Computed values

With vdW-DF3-opt2, we obtain for a Nb4Ru5Zn(101) slab in P4/mmm (t_film = 12.3 Å) a density of states within about 0.2 eV of the Fermi level of 0.627 states/eV per atom.

With DFT-HSE06, we obtain for Ba2IrO4 in I4/mmm (+1.6% biaxial strain in (100), no Poisson relaxation) a density of states within about 0.2 eV of the Fermi level of 0.380 states/eV per atom, an energy relative to the unstrained cell of 5.592 meV/atom and a mean in-plane stress, positive in tension of 3.271 GPa.

With DFT-r2SCAN, we obtain for FeCo3Pd2 in P-3m1 a density of states within about 0.2 eV of the Fermi level of 0.773 states/eV per atom, a spin polarisation near the Fermi level of -65.02 %, a shear modulus (Hill average) of 59.93 GPa, a Young's modulus (Hill average) of 162.4 GPa, an elastic constant C11 of 296.5 GPa and an elastic constant C12 of 142.9 GPa.

With DFT-HSE06, we obtain for a BaSr2In3(110) slab in P4/mmm (t_film = 8.6 Å) a density of states within about 0.2 eV of the Fermi level of 0.761 states/eV per atom.

With DFT-HSE06, we obtain for La2PtAl3 in R-3m (at 2 GPa) a density of states within about 0.2 eV of the Fermi level of 0.426 states/eV per atom.

With DFT-PBEsol, we obtain for GdCoPbSi2 in Aem2 (at a pressure of 7.5 GPa) a density of states within about 0.2 eV of the Fermi level of 0.417 states/eV per atom, a spin polarisation near the Fermi level of -8.43 % and a largest spin moment on one atom of 6.904 μB.

With rev-vdW-DF2, we obtain for TiNbZrS3Se3 in R3 a density of states within about 0.2 eV of the Fermi level of 0.471 states/eV per atom.

With WC, we obtain for HfNiBi in F-43m a density of states within about 0.2 eV of the Fermi level of 0.605 states/eV per atom and a mean Fermi velocity of 4.830 10⁵ m/s.

Calculations on a two-dimensional structure of 4Hb-TaS2 (2-layer stack) with r²SCAN+D3(BJ) yield a density of states within about 0.2 eV of the Fermi level of 0.593 states/eV per atom.

With OFR2, we obtain for YRh2PtB in P4/mmm (same cell size and shape as LaRh2PtB) a density of states within about 0.2 eV of the Fermi level of 0.069 states/eV per atom.

Calculations on PbVO2H in P4/mmm with DFT-r2SCAN (remark: not the ground state) yield a density of states within about 0.2 eV of the Fermi level of 0.363 states/eV per atom, a spin polarisation near the Fermi level of 97.71 % and a largest spin moment on one atom of 1.522 μB.

Calculations on TaRu2Al5 in I4/mmm (at a pressure of 6 GPa) with DFT-r2SCAN yield a density of states within about 0.2 eV of the Fermi level of 0.605 states/eV per atom, a shear modulus (Hill average) of 100.9 GPa, a Young's modulus (Hill average) of 254.5 GPa, an elastic constant C11 of 321.9 GPa, an elastic constant C12 of 82.89 GPa and an elastic constant C13 of 136.6 GPa.

With rVV10, we obtain for Ni3In in Pm-3m a density of states within about 0.2 eV of the Fermi level of 1.014 states/eV per atom, a mean Fermi velocity of 2.301 10⁵ m/s, a spin polarisation near the Fermi level of -52.63 % and a largest spin moment on one atom of 0.261 μB.

Calculations on Ti2ZnPb in P4/mmm with HSEsol yield a density of states within about 0.2 eV of the Fermi level of 0.462 states/eV per atom, a mean Fermi velocity of 5.578 10⁵ m/s, a shear modulus (Hill average) of 72.63 GPa, a Young's modulus (Hill average) of 181.0 GPa, an elastic constant C11 of 184.1 GPa and an elastic constant C12 of 88.07 GPa.

Calculations on Pd6SbTe2 in I4mm (at 10 GPa) with DFT-PBEsol yield a density of states within about 0.2 eV of the Fermi level of 0.597 states/eV per atom.

With DFT-PBEsol, we obtain for Ca8Cu in Fm-3m (remark: doubtful) a density of states within about 0.2 eV of the Fermi level of 1.250 states/eV per atom.